PaZrI₆ [P-31m] by r2SCAN+rVV10 → formation energy -1.12 eV per atom
CuAmSe₂ [P3m1] by r2SCAN → magnetisation 0.73 T, spin polarisation at Fermi level 100 %
Pd4S [P-421c] by r2SCAN → width of the hyperbolic range of photon energy 0.00 eV, chroma C* 5, lightness L* 73, redness a* 5, yellowness b* 0.0, least plasma energy over polarisations 2.08 eV
Ni₆SnSb [P4/mmm] by r2SCAN → electrons per atom (filled shells, Ni 3d) 8.9, band centre from the Fermi level (filled shells, Ni 3d) -2.03 eV, electrons per atom (filled shells, Sn 5s) 1.5, band centre from the Fermi level (filled shells, Sn 5s) -8.82 eV, electrons per atom (filled shells, Sn 5p) 3.0, band centre from the Fermi level (filled shells, Sn 5p) -4.77 eV
ScCoPtAl [F-43m] by r2SCAN → elastic constant (C11) 228 GPa, elastic constant (C12) 113 GPa, elastic constant (C44) 90.5 GPa
Ba₂Ga₆O₁₁ [Pnnm], Sn substituting for Ga, site 2c at 0 0.5 0 by HSE06 → transition level above valence band (+1/0) 4.51 eV, transition level below conduction band (+1/0) 0.03 eV
KNaTiO₃ [C2/c], n-type carriers by HSE06 with spin–orbit coupling (remark: The electrons are so heavy that they may hop rather than move in bands, which the calculation assumes) → highest power factor over relaxation time (300 K) 8.5 ×10¹⁰ W/(m K² s), highest power factor over relaxation time (600 K) 15 ×10¹⁰ W/(m K² s), highest power factor over relaxation time (900 K) 16 ×10¹⁰ W/(m K² s)
Ba₂Cu₂S₃ [C2/m] by r2SCAN and r2SCAN+rVV10 → highest polar longitudinal frequency 329 cm-1
FeBPO4(OH)2 [P3221] by r2SCAN+U → elastic constant (C11) 154 GPa, elastic constant (C12) 72.4 GPa, elastic constant (C13) 57.3 GPa, elastic constant (C33) 167 GPa, elastic constant (C44) 30.5 GPa, elastic constant (C14) -5.9 GPa
Cs₂Pb₂O₃ [I2₁3] by HSE06 with spin-orbit coupling → excess of the least direct gap over the band gap by HSE06 with spin-orbit coupling 0.00 eV, narrowing of HSE06's band gap by spin-orbit coupling 0.63 eV
Y₈BiSb₃Te₄ [R-3m] by r2SCAN+rVV10 → unscreened plasma energy of free electrons 4.35 eV, least unscreened plasma energy over polarisations 4.26 eV, lowest plasmon 1.33 eV, width of clear window above plasmon 0.02 eV, sunlight absorbed by an opaque piece 58 %, daylight through a 10 nm film 51 %
TaV₂WMo₅ [Cmc2₁] by r2SCAN → formation energy -0.09 eV per atom
LaSi on CdSe(0001) by r2SCAN with HSE06 band edges (remark: this method failed a lab check: a barrier's change between two contacts on one III–V crystal; this method failed a lab check: a barrier's change between two nitrides or other such compounds on Si or Ge) → electron barrier -0.27 eV, hole barrier 1.69 eV
BaSrCu2O4 [P4/mmm] by r2SCAN+U, from the elastic constants → longitudinal sound speed of a polycrystal 5.84 km/s, shear sound speed of a polycrystal 3.35 km/s, Debye temperature from the elastic constants 454 K
MgCo₃MnO₈ [C2] by r2SCAN+U → Neel temperature 3.6 K, mean field temperature 30 K, Curie Weiss temperature -5.3 K
CrPt₃ [I4/mmm], spins alternating (100) planes by PBEsol → density of states within about 0.4 eV of the Fermi level 1.094 states/eV per atom, largest spin moment on one atom 2.563 μB, energy relative to the ferromagnetic start -65.20 meV per Cr atom [lab value: CrPt3 (Pm-3m): ordered moment = 2.22 μB (for Cr, 300 K, ordered alloy)]